Calculated properties

KLi3Ni4F12 (Im-3); r2SCAN+U; unit cell volume (40 atoms): 428.4 Å³
Sr₂TiSnO₆ (#225); PBEsol; unit cell volume (Z = 4): 502.6 Å³
YSnVS₅ (#12); r2SCAN+rVV10; unit cell volume: 721.6 Å³; number of formula units Z: 4
WMo3 (P4/mmm); PET-OMat-S (machine-learned potential); unit cell volume: 63.55 Å³; number of formula units Z: 1
Zr₂NO (#166); SevenNet-0 (machine-learned potential); unit cell volume (hexagonal axes): 147.3 Å³; number of atoms in the cell: 12; volume per atom: 12.27 Å³
Co (Fm-3m); MEAM (force field); unit cell volume (4 atoms): 44.23 Å³; volume per atom: 11.06 Å³
BaCa₂Al₂Ga₂ (#166); PET-OMat-S (machine-learned potential); unit cell volume (hexagonal axes, Z = 3): 583.4 Å³
Ti₄CuAgAl₆ (#12); MACE-MPA-0 (machine-learned potential); unit cell volume: 377.8 Å³; number of atoms in the cell: 24
hcp niobium metal (#194); LDA; unit cell volume: 35.06 Å³; number of atoms in the cell: 2
MgHg4Te5 (I-4m2); PBEsol; unit cell volume: 687.2 Å³; number of atoms in the cell: 20
B₂AsSb (#115); SCAN; unit cell volume (Z = 1): 62.90 Å³
Ta₃VO₁₀ (#6); PBE; unit cell volume: 192.3 Å³; number of atoms in the cell: 14; volume per atom: 13.74 Å³